{"compound": "monoclinic BaIrSr3", "space_group": "P21", "method": "r2SCAN+rVV10", "K_0 [GPa]": 15}
{"compound": "rhombohedral GeSi2", "space_group": "R-3m", "method": "DFT-r2SCAN", "K_0 [GPa]": 89}
{"compound": "eta-N2Ti3", "space_group": "R-3m", "method": "DFT-PBEsol", "K_0 [GPa]": 215}
{"compound": "monoclinic IrNi4Ti", "space_group": "C2/m", "method": "DFT-r2SCAN", "K_0 [GPa]": 234}
{"compound": "MnPt2Sb", "space_group": "I4/mmm", "method": "DFT-PBEsol", "K_0 [GPa]": 169}
{"compound": "wurtzite HgTe", "method": "PET-MAD-S 1.6 (machine-learned potential)", "K_0 [GPa]": 39, "experiment": "HgTe (zincblende, F-43m): bulk modulus 42.3 GPa"}
{"compound": "orthorhombic Sc5Se4Te", "space_group": "Immm", "method": "DFT-r2SCAN", "K_0 [GPa]": 82}
{"compound": "orthorhombic Ga4ScZn", "space_group": "Immm", "method": "DFT-r2SCAN", "K_0 [GPa]": 80}
{"compound": "monoclinic In2Mg3Sc3", "space_group": "Pm", "method": "DFT-r2SCAN", "K_0 [GPa]": 59}
{"compound": "orthorhombic PS3Sc4", "space_group": "Cmmm", "method": "DFT-r2SCAN", "K_0 [GPa]": 102}
{"compound": "Sc2ZnS", "space_group": "Cmcm", "method": "DFT-r2SCAN", "K_0 [GPa]": 92}
{"compound": "C8H12FeKN8", "space_group": "C2/c", "method": "r2SCAN+rVV10", "K_0 [GPa]": 15}